Simulation summary

When CsSnFBr2 [P21/m] is calculated with optB88-vdW (remark: doubtful: it includes the strain energy of another functional's geometry), the formation energy per atom is -2.06 eV atom⁻¹.
When TaVAu6 intermetallic [#65] is calculated with PBEsol, the formation energy per atom is 0.00 eV atom⁻¹.
We ran HSE06 on the lead copper oxide PbCu2O2 [#141] and found that its formation energy per atom is -0.64 eV atom⁻¹.
When MgCdPu2O8 [Cmmm] is calculated with r2SCAN+U, the formation energy per atom is -2.46 eV atom⁻¹.
When MgZn2SSe2 [#119] is calculated with PET-OMAD-S (machine-learned potential), the formation energy per atom is -0.88 eV atom⁻¹.
We ran r2SCAN+D4 on Cs4AgAuPAs [Cm] (remark: doubtful: it includes the strain energy of another functional's geometry) and found that its formation energy per atom is -0.50 eV atom⁻¹.
We ran PBEsol on Cu6SbSn [#187] and found that its formation energy per atom is 0.02 eV atom⁻¹.
We ran r2SCAN on Ba3Al6Ge2O16 [#5] and found that its formation energy per atom is -2.99 eV atom⁻¹.
When ScMnCo4 intermetallic [#216] is calculated with r2SCAN+rVV10, the formation energy per atom is -0.27 eV atom⁻¹.
When LiSbP2O7 [#4] is calculated with r2SCAN, the formation energy per atom is -2.19 eV atom⁻¹.
When Ge3Si2C [#156] is calculated with HSE06, the formation energy per atom is 0.37 eV atom⁻¹.
We ran r2SCAN on PdAgZnIn intermetallic [#216] and found that its formation energy per atom is -0.27 eV atom⁻¹.
We ran r2SCAN on the manganese cobalt aluminum silicide Mn4Co8AlSi3 [#221] and found that its formation energy per atom is -0.47 eV atom⁻¹.
When TaMoS3Se [Cm] is calculated with r2SCAN (remark: doubtful: it includes the strain energy of another functional's geometry), the formation energy per atom is -1.02 eV atom⁻¹.
When Ta2Nb3B6 [Cmmm] is calculated with r2SCAN, the formation energy per atom is -0.85 eV atom⁻¹.
When the rubidium aluminum hydride Rb3AlH6 [#225] is calculated with r2SCAN, the formation energy per atom is -0.29 eV atom⁻¹.
We ran r2SCAN+U on the potassium manganese oxide K3Mn2O8 [#166] and found that its formation energy per atom is -1.55 eV atom⁻¹.
We ran r2SCAN on the potassium copper vanadium selenide KCu2VSe4 [#40] and found that its formation energy per atom is -0.82 eV atom⁻¹.
When the barium palladium tungsten oxide Ba7PdW8O32 [#1] is calculated with B3LYP, the formation energy per atom is -2.74 eV atom⁻¹.
When Sc6Rh2Zn [Immm] is calculated with r2SCAN, the formation energy per atom is -0.56 eV atom⁻¹.
When the cadmium cobalt oxide CdCo4O8 [#12] is calculated with r2SCAN+U, the formation energy per atom is -1.08 eV atom⁻¹.
We ran HSE06+D3(BJ) on the zirconium molybdenum selenide ZrMo2Se8 [#164] (remark: doubtful: it includes the strain energy of another functional's geometry) and found that its formation energy per atom is -0.22 eV atom⁻¹.
We ran rVV10 on L21 Ru2TiSn and found that its formation energy per atom is -0.52 eV atom⁻¹.
When the barium tantalum arsenide Ba2TaAs3 [#64] is calculated with r2SCAN+rVV10, the formation energy per atom is -1.09 eV atom⁻¹.
We ran PET-MAD-S 1.6 (machine-learned potential) on Nb2Ga3 [P-1] and found that its formation energy per atom is -0.30 eV atom⁻¹.
We ran r2SCAN on Mg2ZrAl intermetallic [#123] and found that its formation energy per atom is -0.22 eV atom⁻¹.
When Rh4Bi4SeS3 [#146] is calculated with r2SCAN, the formation energy per atom is -0.49 eV atom⁻¹.
We ran r2SCAN+rVV10 on XeTe4O4F20 [#2] and found that its formation energy per atom is -1.77 eV atom⁻¹.
When the beryllium magnesium tin antimonide BeMgSn2Sb4 [#121] is calculated with PET-OMat-S+D3(BJ) (machine-learned potential), the formation energy per atom is 0.01 eV atom⁻¹.
When the cesium silver strontium chloride CsAgSrCl4 [#11] is calculated with r2SCAN+rVV10, the formation energy per atom is -2.07 eV atom⁻¹.
As measured, Y2S3 (P21/m) has a formation enthalpy of -1180 kJ/mol (298 K). We ran r2SCAN on the yttrium sulfide Y2S3 [#12] and found that its formation energy per atom is -2.37 eV atom⁻¹.
When the copper gallium germanide Cu6GaGe [#187] is calculated with r2SCAN+SOC, the formation energy per atom is -0.04 eV atom⁻¹.